When Ga3Zn4CuSr2 [P-4m2] is calculated with r²SCAN, the volume-normalized absorption cross section of a small nanosphere in water (400–700 nm) is 20 μm²/μm³ and the volume-normalized absorption cross section of a small nanosphere in water (700–1350 nm) is 5.2 μm²/μm³.